Simulation summary

NaNpCl6 [C2/m] was studied in HSE06, where its theoretical Eg^dir equals 2.38 eV.
Within r2SCAN+U, MgWF6 [R-3] is found to have a theoretical Eg^dir of 2.42 eV and a theoretical band gap with SOC of 2.25 eV.
C15H8O4 [P-1] was studied in HSE06, where its theoretical Eg^dir equals 2.44 eV and its theoretical band gap with SOC equals 2.34 eV.
RbNa2LiH4 [Cmcm] was studied in r2SCAN, where its theoretical Eg^dir equals 4.34 eV.